Simulation summary

* SmPO4 in P6422: DFT (r2SCAN) largest component of the Pockels tensor 0.07 pm/V, largest product of the cubed refractive index and the Pockels coefficient 0.33 pm/V, highest n³r normalized by the relative permittivity in the field direction 0.05 pm/V
* aluminum fluoride (AlF₃) in Pm3̄m, #221: DFT (r2SCAN) largest component of the Pockels tensor 0.00 pm/V, largest product of the cubed refractive index and the Pockels coefficient 0.00 pm/V, highest n³r normalized by the relative permittivity in the field direction 0.00 pm/V
* MgZrIrAl in F4̄3m, #216: DFT (r2SCAN) largest component of the Pockels tensor 0.40 pm/V, largest product of the cubed refractive index and the Pockels coefficient 29.0 pm/V, highest n³r normalized by the relative permittivity in the field direction 0.82 pm/V, refractive index 4.179
* Zr₂Se₃S in Pmn2₁, #31: r²SCAN and r²SCAN+rVV10 largest component of the Pockels tensor 4.15 pm/V, largest product of the cubed refractive index and the Pockels coefficient 91.2 pm/V, highest n³r normalized by the relative permittivity in the field direction 7.09 pm/V
* Ge₂SeS in Pmc2₁, #26: r²SCAN and r²SCAN+rVV10 largest component of the Pockels tensor 7.62 pm/V, largest product of the cubed refractive index and the Pockels coefficient 305 pm/V, highest n³r normalized by the relative permittivity in the field direction 16.0 pm/V
* Y₂VO₄(PO₄) in I4̄m2, #119: DFT (r2SCAN) largest component of the Pockels tensor 1.02 pm/V, largest product of the cubed refractive index and the Pockels coefficient 6.23 pm/V, highest n³r normalized by the relative permittivity in the field direction 0.55 pm/V
* KCd(NO₂)₃ in R3, #146: DFT (r2SCAN) largest component of the Pockels tensor 3.37 pm/V, largest product of the cubed refractive index and the Pockels coefficient 15.1 pm/V, highest n³r normalized by the relative permittivity in the field direction 2.08 pm/V
* Zn₂SeS in P3m1, #156: DFT (r2SCAN) largest component of the Pockels tensor 2.23 pm/V, largest product of the cubed refractive index and the Pockels coefficient 32.0 pm/V, highest n³r normalized by the relative permittivity in the field direction 3.46 pm/V